DFT results

## FeCrO3 (space group R-3, #148)
r2SCAN+U shifted to the HSE06 gap results
n⊥c (λ = 589 nm): 2.54
n (E ∥ c, λ = 589 nm): 2.47

## Sc2TiO5 (space group Cmcm, #63), +2.4% biaxial strain parallel to (001), zero out-of-plane strain
DFT (r2SCAN) results
remark: doubtful
average electron effective mass: 4.16 m_0

## NaCaBi (space group P-62m)
r2SCAN+rVV10 results
distance between the nearest sodium and bismuth atoms: 3.09 Å
distance between the nearest calcium and bismuth atoms: 3.36 Å

## BaMgZnSn2 (space group I-4m2)
DFT (r2SCAN) results
bulk resistivity times mean free path along the axis where the product is largest: 67.4 ×10⁻¹⁶ Ω m²

## Ca2Ge (100) (Pnma) grown on AgI (100) (F-43m)
r2SCAN+rVV10 with HSE06 band edges results
valence-band edge of the film above that of the substrate: 2.41 eV
conduction-band edge of the film above that of the substrate: 0.827 eV

## Ag2PbRuBr8 (space group P2/m)
r2SCAN+rVV10 results
D(EF) with spin-orbit interaction: 0.33 per eV per atom

## In2Sc2Zr (space group I4/mmm, #139)
AM05 results
volume per atom: 22.7 A^3/atom

## amorphous Si15Ge5Te45Se35
r2SCAN+rVV10 results
remark: a learned potential made the glass; the alloy has partly unmixed; this method failed its lab check; its conductivities tend to be low
kAF (T = 300 K): 0.118 W/mK
thermal diffusivity coefficient at 300 K: 0.103 mm²/s